{"compound": "Ga5Ge2", "space_group": "Cmce, orthorhombic", "method": "r2SCAN", "volume of the unit cell (Z = 8) [Å³]": 1135}
{"compound": "Lu(NO3)(OH)2", "space_group": "P2_1, monoclinic", "method": "r2SCAN+rVV10", "volume of the conventional unit cell (Z = 2) [Å³]": 166.1, "volume per atom [Å³]": 9.230}
{"compound": "MoCrAlB2", "space_group": "Cmcm, orthorhombic", "method": "r2SCAN", "volume of the unit cell [Å³]": 208.2, "number of atoms in the cell": 20}
{"compound": "Sr3Cd2Sn2", "space_group": "Immm, orthorhombic", "method": "PET-MAD-S 1.6 (machine-learned potential)", "volume of the conventional unit cell (14 atoms) [Å³]": 463.9, "volume per atom [Å³]": 33.14}
{"compound": "LiAlGe", "space_group": "F-43m, cubic", "method": "vdW-DF-cx", "unit-cell volume [Å³]": 219.2, "number of formula units Z": 4, "volume per atom [Å³]": 18.27}
{"compound": "CdZn4SeTe4", "space_group": "R3m", "method": "PBEsol", "cell volume (hexagonal axes, 30 atoms) [Å³]": 838.5}
{"compound": "Ra2LuBiO6", "space_group": "Fm-3m", "method": "r2SCAN", "cell volume (Z = 4) [Å³]": 639.6}
{"compound": "HfZrS6", "space_group": "Pm", "method": "r2SCAN+D3(BJ)", "unit-cell volume [Å³]": 164.1, "number of formula units Z": 1}
{"compound": "VFe4AlGe2", "space_group": "R-3m, rhombohedral", "method": "PET-OMat-S (machine-learned potential)", "volume of the unit cell (hexagonal axes) [Å³]": 278.6, "number of atoms in the cell": 24}
{"compound": "Zn3MnS4", "space_group": "I-42m, tetragonal", "method": "r2SCAN", "unit cell volume (16 atoms) [Å³]": 321.9}
{"compound": "Cd3ZnS3Se", "space_group": "P3m1, trigonal", "method": "BLYP", "cell volume [Å³]": 215.7, "number of formula units Z": 1}
{"compound": "HfTiIr2Zn2Ga2", "space_group": "P-4m2, tetragonal", "method": "r2SCAN", "unit cell volume [Å³]": 120.2, "number of formula units Z": 1}
{"compound": "CoPO4", "space_group": "Pca2_1, orthorhombic", "method": "r2SCAN+U", "cell volume V [Å³]": 731.0, "number of atoms in the cell": 48, "volume per atom [Å³]": 15.23}
{"compound": "K2AgCuTe2", "space_group": "P-6m2, hexagonal", "method": "SevenNet-0 (machine-learned potential)", "conventional cell volume (Z = 1) [Å³]": 190.1}
{"compound": "KCu3Se2", "space_group": "C2/m, monoclinic", "method": "r2SCAN", "volume of the unit cell (Z = 4) [Å³]": 471.4}
{"compound": "LiScTe2", "space_group": "Pnnm, orthorhombic", "method": "PET-MAD-S 1.6 (machine-learned potential)", "unit cell volume [Å³]": 207.6, "number of atoms in the cell": 8}
{"compound": "Ti3Cu4", "space_group": "I4/mmm, tetragonal", "method": "PET-OMat-S (machine-learned potential)", "volume of the conventional unit cell (Z = 2) [Å³]": 195.4}
{"compound": "K2LiYI6", "space_group": "R3, rhombohedral", "method": "PBEsol", "conventional cell volume (hexagonal axes) [Å³]": 1173, "number of atoms in the cell": 30, "volume per atom [Å³]": 39.11}
{"compound": "W2TiVS5Te3", "space_group": "Cm, monoclinic", "method": "PBE+D3(BJ)", "conventional cell volume [Å³]": 471.8, "number of atoms in the cell": 24}
{"compound": "CoMg4", "space_group": "Pm-3m, cubic", "method": "rVV10", "volume of the conventional unit cell [Å³]": 112.2, "number of formula units Z": 1}
{"compound": "NiPdGa", "space_group": "C2/m, monoclinic", "method": "r2SCAN", "cell volume [Å³]": 157.3, "number of atoms in the cell": 12}
{"compound": "YSc5AlN7", "space_group": "R3m, rhombohedral", "method": "r2SCAN", "unit-cell volume (hexagonal axes, Z = 3) [Å³]": 478.2}
{"compound": "V8Au2AlSiB4", "space_group": "Imm2, orthorhombic", "method": "MACE-MPA-0 (machine-learned potential)", "volume of the unit cell (32 atoms) [Å³]": 406.0}
{"compound": "HgGaAlTe2Se2", "space_group": "C2, monoclinic", "method": "r2SCAN+D3(BJ)", "unit-cell volume [Å³]": 404.4, "number of formula units Z": 2}